Computed values

revTPSS run on Cr6IrRh [#200] (remark: doubtful: it includes the strain energy of another functional's geometry) finished: E_mix (ref. Cr3Ir and Cr3Rh, both Pm-3n) = -0.786 meV/atom